Simulation summary

When SrCaGa4 (space group Imm2) is calculated with r2SCAN, the Sr 4d contribution to N(EF) in states per eV per Sr atom is 0.13, the Ca 3d contribution to N(EF) in states per eV per Ca atom is 0.13, the Ga 4s contribution to N(EF) in states per eV per Ga atom is 0.034 and the Ga 4p contribution to N(EF) in states per eV per Ga atom is 0.14.

When a missing oxygen atom paired with a nitrogen atom occupying an oxygen lattice site (V_O–N_O) in alpha-Al2O3 is calculated with HSE06, the (+4/+3) charge transition level above the VBM is 0.71 eV, the (+4/+3) charge transition level below the CBM is 7.39 eV, the (+3/+2) charge transition level above the VBM is 1.02 eV, the (+3/+2) charge transition level below the CBM is 7.09 eV, the (+2/+1) charge transition level above the VBM is 1.89 eV and the (+2/+1) charge transition level below the CBM is 6.21 eV.

We ran r2SCAN on Ir2Te3 (space group R-3c, rhombohedral) and found that its Vzz at the Te nucleus is -14.5 ×10²¹ V/m² and its asymmetry parameter of the electric field gradient at Te is 0.32.

We ran r2SCAN on Ba2ScO3F (space group I4mm) (at 300 K) and found that its median phonon MFP for thermal transport is 22 nm, its κ-weighted median phonon speed is 2.6 km/s and its τ_median of heat-conducting phonons is 7.8 ps.

We ran r2SCAN on RbNaMgO2 (space group C2/c, monoclinic) and found that its ΔE_hull is 0.0 meV atom⁻¹, its crystal binding energy relative to isolated atoms is 3.77 eV atom⁻¹ and its density ρ is 3.46 g/cm³.

Experiment gives SrMgSnSe4 (orthorhombic) a band gap of 1.8 eV. When SrMgSnSe4 (space group Fdd2) (on the r2SCAN+rVV10 structure) is calculated with HISS, the calculated energy gap is 3.26 eV.

When La3Au2Si3 (space group Cmcm, orthorhombic) is calculated with r2SCAN, the CIE 1976 lightness is 74, the a* is 0.00, the CIELAB b* (+ yellow, − blue) is 4 and the chroma in the CIE L*a*b* colour space is 4.

We ran r²SCAN+rVV10 on the (10-12) surface of Ba3TeS2 (space group P-3m1, trigonal) (top layer Ba3TeS2, then Ba3TeS2, from the bulk band edges) and found that its surface EA is 2.37 eV.